Calculated properties

formula, space group, system, theory, remark, E_f [eV per atom], observed
W3RhP2, P42/mmc, -, r²SCAN+rVV10, -, -0.23, -
zinc-blende cadmium monoxide, -, -, r²SCAN+rVV10, -, -1.18, "CdO (monteponite, Fm-3m): formation enthalpy = -61.7 kcal/mol (298 K)"
orthorhombic NiAu2, Cmmm, Amm2 site ordering, r2SCAN, -, 0.12, -
α-potassium lutetium double tungstate, -, -, optB86b-vdW, -, -2.71, -
monoclinic CrTaTe4, C2/m, -, r²SCAN+rVV10, -, -0.39, -
orthorhombic Li4AgCu, Amm2, -, r2SCAN, -, -0.03, -
La2Al2B9, I4/mmm, -, PBEsol, -, -0.49, -
Ti3N, P6322, -, r2SCAN, -, -1.09, -
cubic MgLu3N, Pm-3m, -, HSE06, doubtful: it includes the strain energy of another functional's geometry, -0.77, -
monoclinic Ca2N2H, C2/c, -, r²SCAN+D4, doubtful: it includes the strain energy of another functional's geometry, -0.76, -
BaCoNiSb2, I-4m2, -, PBEsol, -, -0.45, -
orthorhombic Pr4O4(PO4)Cl, Pmn21, -, r2SCAN, -, -3.38, -
orthorhombic MgScPt, Cmcm, -, LDA, doubtful: it includes the strain energy of another functional's geometry, -0.86, -
rhombohedral Cu3Ti3S8, R-3m, -, r2SCAN, -, -1.08, -
SiTeSe, P21/c, -, r²SCAN+rVV10, -, -0.29, -
AgSn4, Ccce, -, MACE-MPA-0 (machine-learned potential), -, 0.03, -
Y2NiZnSi2, Pmm2, -, r2SCAN, -, -0.78, -
orthorhombic UReC2, Pnma, -, r2SCAN, -, -0.26, -
tetragonal TiWO5, P4/n, -, r²SCAN+U, -, -2.58, -
orthorhombic Ru7Ni, Pmmm, -, HSE06, doubtful: it includes the strain energy of another functional's geometry, 0.20, -
monoclinic SbB3N3F3, P21, -, r²SCAN+rVV10, -, -1.82, -
MgAg2PbS4, P-42m, -, r2SCAN, -, -0.54, -
tetragonal Mg2HgZnSe4, I-42m, -, r²SCAN+rVV10, -, -0.98, -
triclinic ordered Ta0.5Nb0.5Pt7, P-1, -, SevenNet-0 (machine-learned potential), -, -0.39, -